Compound; Symmetry; System; Method; Result; experiment
orthorhombic La2PtCuSn4; Amm2; -; DFT (r2SCAN); "mean atoms-in-molecules (AIM) basin volume for La 24.5 Å^3; mean atoms-in-molecules (AIM) basin volume for Pt 26.2 Å^3; mean atoms-in-molecules (AIM) basin volume for Cu 17.1 Å^3; mean atoms-in-molecules (AIM) basin volume for Sn 26.8 Å^3"; -
rhombohedral La4Zn2GaAl; R-3m; -; DFT (r2SCAN); E_form -0.42 eV per atom; -
Y6Rh2Sn; Immm; -; DFT (r2SCAN); ρλ figure of merit along the worst transport axis 53.3 ×10⁻¹⁶ Ω m²; -
monoclinic CsOH·3H2O; P2_1/c; point defect Sr_Cs; r2SCAN+rVV10 with HSE06 band edges; "ZPL (h⁺ capture at q = 0) 6.12 eV; lattice reorganization energy λ (h⁺ capture, initial q = 0) 1.34 eV; mean energy of the phonons coupled to hole capture by a centre of charge 0 69 meV; classical energy barrier for hole capture by multiphonon emission at charge 0 4.25 eV; peak emission energy E_em for hole capture at charge 0 (if radiative) 4.78 eV; photoluminescence linewidth at 300 K for recombination of a valence-band hole with the defect in charge state 0 0.77 eV"; -
Ba7Sn3N2; Cmmm; -; DFT (r2SCAN); E_form -0.74 eV per atom; -
tetragonal Cu2ZnSiSe4; I-42m; -; DFT (r2SCAN); "rigidity modulus 31.4 GPa; Young's modulus 82.3 GPa; transverse contraction ratio 0.31; D_calc 5.27 g/cm^3; K 71.9 GPa; Ranganathan–Ostoja-Starzewski anisotropy index 0.75"; Cu2ZnSiSe4 (orthorhombic wurtz-stannite, Pmn21): density 5.22 g/cm³ (observed)
C49 TiSi2; -; point defect Cd_Si (12-fold site), 1 in 20; DFT (r2SCAN); substitutional energy 1.51 eV; -
triclinic Sr4Hf3SnO12; P-1; -; hybrid DFT (HSE06); "ion-clamped dielectric constant 3.83; real part of the refractive index 1.96; birefringence magnitude 0.008; sub-bandgap reflectance 0.105; electronic polarizability α_e 31.4 Å³ per formula unit"; -